First-principles data

Formula	Space group	Case	Theory	Magnetic-ion PDOS normalized to the total DOS at the poorer DMFT gap edge (0 when the gap is absent or determined by a wide band) [%]
Sr3Fe2B4C4AsP	Aea2	double counting: fixed, bands: pbesol, kelvin: 600	PBEsol+DMFT at 600 K with a fixed double counting	0.00
Hf2TiN2	C2/m	-	r2SCAN+DMFT at 600 K	0.00